- ZnZr3C (space group Cmcm): r2SCAN meta-GGA width of the hyperbolic region 0.00 eV, average interband ε₂ between 800 and 2500 nm 29
- Ni2Y3 (space group Cmmm): r2SCAN meta-GGA width of the hyperbolic region 0.00 eV, average interband ε₂ between 800 and 2500 nm 33
- Ga2ZnLa (space group Cmcm): r2SCAN meta-GGA width of the hyperbolic region 0.00 eV, average interband ε₂ between 800 and 2500 nm 36
- Ir3ScLa2Ge4 (space group P-4m2): r2SCAN meta-GGA width of the hyperbolic region 0.00 eV, average interband ε₂ between 800 and 2500 nm 30
- Ir6HfY5 (space group Cmmm): r2SCAN meta-GGA width of the hyperbolic region 0.00 eV, average interband ε₂ between 800 and 2500 nm 43
- Ga2Au3Sr2 (space group Cmcm): r2SCAN meta-GGA width of the hyperbolic region 0.00 eV, average interband ε₂ between 800 and 2500 nm 37
- La2Ag3Ga (space group Pmm2): r2SCAN meta-GGA width of the hyperbolic region 0.00 eV, average interband ε₂ between 800 and 2500 nm 40
- Zn4Ir3Ni (space group I4/mmm): r2SCAN meta-GGA width of the hyperbolic region 0.00 eV, average interband ε₂ between 800 and 2500 nm 25
- Pd8GaSb2 (space group C2/m): r2SCAN meta-GGA width of the hyperbolic region 0.00 eV, average interband ε₂ between 800 and 2500 nm 35
- AlZnPtIr (space group P4mm): r2SCAN meta-GGA width of the hyperbolic region 0.00 eV, average interband ε₂ between 800 and 2500 nm 33
- Au2GeSb (space group R-3m): r2SCAN meta-GGA width of the hyperbolic region 0.00 eV, average interband ε₂ between 800 and 2500 nm 49
- AlNi2Ti5Zr2 (space group P4/mbm): r2SCAN meta-GGA width of the hyperbolic region 0.00 eV, average interband ε₂ between 800 and 2500 nm 44
- Sn3Pd4Ca2As (space group P-4m2): r2SCAN meta-GGA width of the hyperbolic region 0.00 eV, average interband ε₂ between 800 and 2500 nm 39
- CuMnSb2 (space group Amm2): r2SCAN meta-GGA width of the hyperbolic region 0.00 eV, average interband ε₂ between 800 and 2500 nm 37
- La3Sb2Se (space group Immm): r²SCAN+rVV10 width of the hyperbolic region 0.00 eV, average interband ε₂ between 800 and 2500 nm 0.99
- SnRh2SrAs (space group P4/nmm): r2SCAN meta-GGA width of the hyperbolic region 0.00 eV, average interband ε₂ between 800 and 2500 nm 32
- Pd2Mg2La (space group I4/mmm): r2SCAN meta-GGA width of the hyperbolic region 0.00 eV, average interband ε₂ between 800 and 2500 nm 43
- ordered La3AsSe1.5S0.5 (space group C2/m): r²SCAN+rVV10 width of the hyperbolic region 0.00 eV, average interband ε₂ between 800 and 2500 nm 4.9
- Hf3RhN (space group Cmcm): r2SCAN meta-GGA width of the hyperbolic region 0.00 eV, average interband ε₂ between 800 and 2500 nm 33
- ZnRh2 (space group C2/m): r2SCAN meta-GGA width of the hyperbolic region 0.00 eV, average interband ε₂ between 800 and 2500 nm 60
- YMgPd2In4 (space group Amm2): r2SCAN meta-GGA width of the hyperbolic region 0.00 eV, average interband ε₂ between 800 and 2500 nm 39
- Fe2Ba3O7 (space group I4/mmm): r²SCAN+U width of the hyperbolic region 0.20 eV, average interband ε₂ between 800 and 2500 nm 7.1
- BaMg2In4Ga (space group R-3m): r2SCAN meta-GGA width of the hyperbolic region 0.00 eV, average interband ε₂ between 800 and 2500 nm 56
- Zn5Ag3Sr2 (space group P-4m2): r2SCAN meta-GGA width of the hyperbolic region 0.00 eV, average interband ε₂ between 800 and 2500 nm 47